Simulation summary

DFT (r2SCAN) predicts that Zn3Ga3Al2 [P-1] has an electrons per atom (filled shells, Zn 3d) of 9.9, a band centre from the Fermi level (filled shells, Zn 3d) of -7.90 eV, an electrons per atom (filled shells, Ga 4s) of 1.3, a band centre from the Fermi level (filled shells, Ga 4s) of -6.13 eV, an electrons per atom (filled shells, Ga 4p) of 2.5 and a band centre from the Fermi level (filled shells, Ga 4p) of -4.08 eV.
DFT (r2SCAN) predicts that monoclinic Ba1 Tl4 [No. 12] has an elastic constant (C46) of 0.1 GPa.
hybrid DFT (HSE06) gives trigonal Li3 Sb2 Sm1 [No. 164] (remark: 4f levels left out) a calculated least direct gap of 1.22 eV.
DFT (r2SCAN) predicts that Sr4LaAg5 [P4/mmm] has a unscreened plasma energy of free electrons of 4.16 eV, a least unscreened plasma energy over polarisations of 3.69 eV, a lowest plasmon of 10.14 eV, a plasmonic quality −ε1/ε2 at 633 nm of 0.18, a sunlight absorbed by an opaque piece of 40 % and a daylight through a 10 nm film of 44 %.